{"formula": "HfTi2N2", "sg": "Immm, no. 71", "case": "at 10 GPa", "xc": "HSE06 hybrid DFT", "remark": "without LO-TO splitting", "highest Γ-point phonon frequency [cm-1]": 674}